Within HSE, In5NAs4 (space group Imm2, orthorhombic) is found to have a unit cell volume of 506.1 Å³ and a number of atoms in the cell of 20. ScInN2 (space group P4/mmm) was studied in GGA-PBEsol, where its unit cell volume (4 atoms) equals 47.49 Å³. PrAgO2 (space group R-3m, rhombohedral) was studied in r2SCAN+rVV10, where its unit cell volume (hexagonal axes) equals 225.6 Å³ and its number of formula units Z equals 3. Within GGA-PBEsol, IrPd3GeSi3 (space group Pm) is found to have a unit cell volume (Z = 1) of 118.0 Å³. Within r2SCAN+rVV10, W4SeS2Te5 (space group Cm) is found to have a unit cell volume (24 atoms) of 565.1 Å³. Within GGA-PBEsol, hcp gold is found to have a unit cell volume of 34.09 Å³ and a number of atoms in the cell of 2. Within r2SCAN+D3(BJ), SrSb4O6Br2 (space group I4/mmm, tetragonal) is found to have a unit cell volume (26 atoms) of 461.6 Å³ and a volume per atom of 17.75 Å³. Within r²SCAN, BT4 (BaTi4O9) (space group Pmmn, orthorhombic) is found to have a unit cell volume of 348.9 Å³ and a number of atoms in the cell of 28. TaNb2N3 (space group P-6m2, hexagonal) was studied in GGA-PBE, where its unit cell volume equals 65.89 Å³ and its number of formula units Z equals 1. Within r²SCAN, LiTlZn2O4 (space group I-42m, tetragonal) is found to have a unit cell volume (Z = 2) of 202.4 Å³ and a volume per atom of 12.65 Å³. Ni2MnFe (space group Pmmm, orthorhombic) was studied in GGA-PBEsol (remark: doubtful), where its unit cell volume equals 130.6 Å³ and its number of formula units Z equals 3. Within r²SCAN, W24Mo7Si (space group Fm-3m, cubic) is found to have a unit cell volume of 2015 Å³ and a number of formula units Z of 4. Within PET-OMat-S (machine-learned potential), La2GaNiO6 (space group R-3, rhombohedral) is found to have a unit cell volume (hexagonal axes) of 361.3 Å³ and a number of atoms in the cell of 30. Cu2AgSn3Sb3 (space group R3) was studied in LDA, where its unit cell volume (hexagonal axes, Z = 3) equals 609.0 Å³. Nb2IrSi2 (space group P4/mbm, tetragonal) was studied in GGA-PBEsol, where its unit cell volume equals 148.8 Å³ and its number of atoms in the cell equals 10. ScZr4In (space group Cmmm, orthorhombic) was studied in optPBE-vdW, where its unit cell volume equals 276.7 Å³, its number of formula units Z equals 2 and its volume per atom equals 23.05 Å³. ScHf3Mo8 (space group R3m, rhombohedral) was studied in r²SCAN, where its unit cell volume (hexagonal axes) equals 645.5 Å³ and its number of formula units Z equals 3. Zr3Nb3C4 (space group P3m1) was studied in r²SCAN, where its unit cell volume equals 145.6 Å³ and its number of atoms in the cell equals 10. Within r2SCAN+rVV10, copper tantalum telluride (Cu3TaTe4) (space group P-43m, cubic) is found to have a unit cell volume of 205.6 Å³ and a number of formula units Z of 1. Within r2SCAN+D3(BJ), ZnPbBr4 (space group P2/m) is found to have a unit cell volume of 180.8 Å³ and a number of atoms in the cell of 6. CoAl (space group P213) was studied in r²SCAN, where its unit cell volume equals 94.08 Å³ and its number of formula units Z equals 4. MgGe2TeO6 (space group Fm-3m, cubic) was studied in SevenNet-l3i5 (machine-learned potential), where its unit cell volume equals 475.8 Å³ and its number of formula units Z equals 4. NaAgY2S4 (space group R-3m) was studied in r²SCAN, where its unit cell volume (hexagonal axes, Z = 3) equals 529.9 Å³. Sr2CoN2 (space group I4/mmm) was studied in GGA-PBE, where its unit cell volume (Z = 2) equals 183.6 Å³ and its volume per atom equals 18.36 Å³. Within GGA-PBEsol, KLiS (space group P-6m2, hexagonal) is found to have a unit cell volume of 67.37 Å³ and a number of atoms in the cell of 3. Within r²SCAN, CoNi2Sb8 (space group P-1, triclinic) is found to have a unit cell volume (11 atoms) of 245.6 Å³ and a volume per atom of 22.33 Å³. wurtzite ZnO (space group P63mc) was studied in PBE+D3(BJ), where its unit cell volume (4 atoms) equals 48.22 Å³ and its volume per atom equals 12.06 Å³. Within GGA-PBEsol, AgGaSeTe (space group Cc, monoclinic) is found to have a unit cell volume of 431.5 Å³ and a number of atoms in the cell of 16. AsNbO4 (space group I41/a) was studied in r²SCAN, where its unit cell volume (Z = 4) equals 269.2 Å³. ZrTi2CdIn2 (space group I4/mmm, tetragonal) was studied in r²SCAN, where its unit cell volume equals 474.1 Å³ and its number of formula units Z equals 4. Within GFN1-xTB (tight binding), NbW2ReS8 (space group Pmm2) (remark: doubtful: it relaxed to a cell whose proportions differ from the given one's by over 8%) is found to have a unit cell volume (Z = 1) of 200.1 Å³. Within r²SCAN, SrLa2NiTe5 (space group P1, triclinic) is found to have a unit cell volume (18 atoms) of 564.3 Å³.